Task: estimate the Pollmann-Büttner model on r2SCAN+rVV10, with the ions' screening result for CsTl3I4 (space group Cmmm).
Answer: binding energy of the direct exciton with the ions' screening 0.0708 eV and radius of the direct exciton with the ions' screening 12.3 Å